Calculated properties

With DFT-r2SCAN, we obtain for trigonal Au2P4Sr3Zn2 [P-3m1] an ε2^inter(3 eV) of 11 and an ε2^inter(5 eV) of 8.2.
With DFT-r2SCAN, we obtain for cubic Ba3Ga4Ir4 [I-43m] an ε2^inter(0.5 eV) of 59, an ε2^inter(0.75 eV) of 45, an ε2^inter(1 eV) of 14, an ε2^inter(1.25 eV) of 16, an ε2^inter(1.5 eV) of 18 and an ε2^inter(2 eV) of 16.
Calculations on orthorhombic Cu2FS [Imma] with DFT-r2SCAN yield an ε2^inter(3 eV) of 1.2 and an ε2^inter(5 eV) of 5.1.
Calculations on tetragonal CrRu2V5 [I4/mmm] with DFT-r2SCAN yield an ε2^inter(0.5 eV) of 76, an ε2^inter(0.75 eV) of 52, an ε2^inter(1 eV) of 40, an ε2^inter(1.25 eV) of 49, an ε2^inter(1.5 eV) of 43 and an ε2^inter(2 eV) of 32.
Calculations on orthorhombic Ce2MnN3 [Immm] with DFT-r2SCAN yield an ε2^inter(3 eV) of 9.7 and an ε2^inter(5 eV) of 6.5.
Calculations on cubic Au6CaIn [Pm-3] with DFT-r2SCAN yield an ε2^inter(3 eV) of 10 and an ε2^inter(5 eV) of 5.1.
Calculations on tetragonal AlBa2 [I4/mmm] with r²SCAN+rVV10 yield an ε2^inter(0.5 eV) of 46, an ε2^inter(0.75 eV) of 31, an ε2^inter(1 eV) of 24, an ε2^inter(1.25 eV) of 20, an ε2^inter(1.5 eV) of 13 and an ε2^inter(2 eV) of 11.
With DFT-r2SCAN, we obtain for tetragonal MoPd12Zn3 [P4/mmm] an ε2^inter(3 eV) of 15 and an ε2^inter(5 eV) of 5.6.
Calculations on orthorhombic CuRuY3 [Pmmn] with DFT-r2SCAN yield an ε2^inter(0.5 eV) of 60, an ε2^inter(0.75 eV) of 51, an ε2^inter(1 eV) of 37, an ε2^inter(1.25 eV) of 26, an ε2^inter(1.5 eV) of 24 and an ε2^inter(2 eV) of 19.
With r²SCAN+rVV10, we obtain for Cs2NaGeSb2 [Ibam] an ε2^inter(0.5 eV) of 0.15, an ε2^inter(0.75 eV) of 0.11, an ε2^inter(1 eV) of 0.65, an ε2^inter(1.25 eV) of 2.2, an ε2^inter(1.5 eV) of 9.5 and an ε2^inter(2 eV) of 7.3.
Calculations on orthorhombic AgLaSi3Sr [Fmmm] with DFT-r2SCAN yield an ε2^inter(3 eV) of 15 and an ε2^inter(5 eV) of 8.0.
With DFT-r2SCAN, we obtain for monoclinic Ag5Pd2Sr4 [P2/m] an ε2^inter(0.5 eV) of 29, an ε2^inter(0.75 eV) of 21, an ε2^inter(1 eV) of 15, an ε2^inter(1.25 eV) of 13, an ε2^inter(1.5 eV) of 14 and an ε2^inter(2 eV) of 11.
Calculations on SrPt2Si [P6222] with DFT-r2SCAN yield an ε2^inter(3 eV) of 13 and an ε2^inter(5 eV) of 6.0.
With DFT-r2SCAN, we obtain for rhombohedral CoPdPt2 [R-3m] an ε2^inter(0.5 eV) of 80, an ε2^inter(0.75 eV) of 72, an ε2^inter(1 eV) of 52, an ε2^inter(1.25 eV) of 40, an ε2^inter(1.5 eV) of 31 and an ε2^inter(2 eV) of 19.
Calculations on cubic Mn7O12Y [Im-3] with r²SCAN+U yield an ε2^inter(0.5 eV) of 19, an ε2^inter(0.75 eV) of 14, an ε2^inter(1 eV) of 11, an ε2^inter(1.25 eV) of 5.4, an ε2^inter(1.5 eV) of 3.4 and an ε2^inter(2 eV) of 0.97.
With DFT-r2SCAN, we obtain for tetragonal Ga4Ge2RuY2 [I4/mmm] an ε2^inter(3 eV) of 16 and an ε2^inter(5 eV) of 10.
With DFT-r2SCAN, we obtain for VNiRuAl [F-43m] an ε2^inter(3 eV) of 26 and an ε2^inter(5 eV) of 8.4.
Calculations on orthorhombic PdPt3Y4 [Pmm2] with DFT-r2SCAN yield an ε2^inter(3 eV) of 11 and an ε2^inter(5 eV) of 7.6.
With r²SCAN+rVV10, we obtain for monoclinic BiHgPSr2 [P21/m] an ε2^inter(0.5 eV) of 3.0, an ε2^inter(0.75 eV) of 2.5, an ε2^inter(1 eV) of 2.8, an ε2^inter(1.25 eV) of 4.0, an ε2^inter(1.5 eV) of 7.8 and an ε2^inter(2 eV) of 14.
Calculations on ZrRuAl [Cmcm] with DFT-r2SCAN yield an ε2^inter(0.5 eV) of 61, an ε2^inter(0.75 eV) of 31, an ε2^inter(1 eV) of 21, an ε2^inter(1.25 eV) of 17, an ε2^inter(1.5 eV) of 17 and an ε2^inter(2 eV) of 18.
With DFT-r2SCAN, we obtain for rhombohedral Hf3PdS6 [R-3] an ε2^inter(0.5 eV) of 14, an ε2^inter(0.75 eV) of 11, an ε2^inter(1 eV) of 9.9, an ε2^inter(1.25 eV) of 10, an ε2^inter(1.5 eV) of 12 and an ε2^inter(2 eV) of 7.2.
Calculations on hexagonal Co2Ga3RuZr3 [P-62m] with DFT-r2SCAN yield an ε2^inter(3 eV) of 23 and an ε2^inter(5 eV) of 10.
With DFT-r2SCAN, we obtain for trigonal Nb3V8Zr [P3m1] an ε2^inter(3 eV) of 20 and an ε2^inter(5 eV) of 12.
With DFT-r2SCAN, we obtain for monoclinic Al8GeIr2 [C2/m] an ε2^inter(3 eV) of 28 and an ε2^inter(5 eV) of 11.
With DFT-r2SCAN, we obtain for orthorhombic Ir2La2Sn [Immm] an ε2^inter(0.5 eV) of 48, an ε2^inter(0.75 eV) of 29, an ε2^inter(1 eV) of 25, an ε2^inter(1.25 eV) of 22, an ε2^inter(1.5 eV) of 27 and an ε2^inter(2 eV) of 14.
Calculations on CaMg4Zn2 [R-3m] with DFT-r2SCAN yield an ε2^inter(0.5 eV) of 77, an ε2^inter(0.75 eV) of 49, an ε2^inter(1 eV) of 37, an ε2^inter(1.25 eV) of 25, an ε2^inter(1.5 eV) of 32 and an ε2^inter(2 eV) of 15.
Calculations on monoclinic Ga5Pd [P21/m] with DFT-r2SCAN yield an ε2^inter(0.5 eV) of 83, an ε2^inter(0.75 eV) of 58, an ε2^inter(1 eV) of 59, an ε2^inter(1.25 eV) of 50, an ε2^inter(1.5 eV) of 39 and an ε2^inter(2 eV) of 34.
With DFT-r2SCAN, we obtain for SrMg5In7 [Imm2] an ε2^inter(3 eV) of 8.7 and an ε2^inter(5 eV) of 1.7.
Calculations on cubic P3Sc3Zr [P213] with DFT-r2SCAN yield an ε2^inter(0.5 eV) of 88, an ε2^inter(0.75 eV) of 40, an ε2^inter(1 eV) of 23, an ε2^inter(1.25 eV) of 23, an ε2^inter(1.5 eV) of 20 and an ε2^inter(2 eV) of 12.
With DFT-r2SCAN, we obtain for orthorhombic Au2InMg [Pmmn] an ε2^inter(0.5 eV) of 71, an ε2^inter(0.75 eV) of 53, an ε2^inter(1 eV) of 36, an ε2^inter(1.25 eV) of 27, an ε2^inter(1.5 eV) of 35 and an ε2^inter(2 eV) of 23.
Calculations on trigonal Ga2LaPt2Sc [P-3m1] with DFT-r2SCAN yield an ε2^inter(0.5 eV) of 62, an ε2^inter(0.75 eV) of 40, an ε2^inter(1 eV) of 26, an ε2^inter(1.25 eV) of 20, an ε2^inter(1.5 eV) of 17 and an ε2^inter(2 eV) of 9.8.
Calculations on orthorhombic Hf2InZn2 [Cmmm] with DFT-r2SCAN yield an ε2^inter(3 eV) of 15 and an ε2^inter(5 eV) of 11.